[SevenNet-0 (machine-learned potential)] A15 V₃Au: volume of the conventional unit cell = 116.3 Å³, number of atoms in the cell = 8, volume per atom = 14.53 Å³
[GGA-PBEsol] Hf₄N₃ (space group No. 139): volume of the conventional unit cell (14 atoms) = 181.8 Å³